First-principles data

Task: estimate the PET-OMat-S (machine-learned potential) result for Ru3NiRh2Al6 (space group Cmmm).
Answer: unit cell volume (Z = 2) 320.1 Å³

Q: What does r²SCAN+SOC give for MgCu2SnSe3Te (space group Cm)?
A: The unit cell volume (Z = 2) is 406.8 Å³.

Task: estimate the DFT (PBE) result for Pb3SSeTe (space group Imm2).
Answer: unit cell volume 501.2 Å³, number of atoms in the cell 12 and volume per atom 41.77 Å³

Q: What does r2SCAN meta-GGA give for Ca3InN (space group Pm-3m)?
A: The unit cell volume is 119.5 Å³, the number of formula units Z is 1 and the volume per atom is 23.90 Å³.

Task: estimate the rev-vdW-DF2 result for NiPSe3 (nickel phosphorus triselenide) (space group R-3) (remark: not the ground state).
Answer: unit cell volume (hexagonal axes) 617.9 Å³ and number of atoms in the cell 30

Task: estimate the r2SCAN meta-GGA result for Bi3SbAs2 (space group Cm).
Answer: unit cell volume 368.5 Å³ and number of atoms in the cell 12

Q: What does DFT (PBE) give for tantalum germanide (TaGe) (space group F-43m)?
A: The unit cell volume is 200.3 Å³ and the number of formula units Z is 4.

Task: estimate the r2SCAN meta-GGA result for the Mg-Zr-Ag compound MgZrAg (space group P4/nmm).
Answer: unit cell volume 122.5 Å³, number of formula units Z 2 and volume per atom 20.42 Å³

Q: What does r2SCAN meta-GGA give for Ga2Ge2O7 (space group C2/m)?
A: The unit cell volume is 247.3 Å³ and the number of formula units Z is 2.

Task: estimate the DFT (PBE) result for magnesium tin zinc oxide (Mg2SnZn2O5) (space group R3m).
Answer: unit cell volume (hexagonal axes, 30 atoms) 403.2 Å³

Q: What does r2SCAN meta-GGA give for cesium silver indium telluride (CsAgIn2Te4) (space group C2/c)?
A: The unit cell volume (128 atoms) is 5030 Å³ and the volume per atom is 39.30 Å³.

Q: What does r2SCAN meta-GGA give for Sr3Nb4O12 (space group Im-3m)?
A: The unit cell volume is 511.9 Å³, the number of formula units Z is 2 and the volume per atom is 13.47 Å³.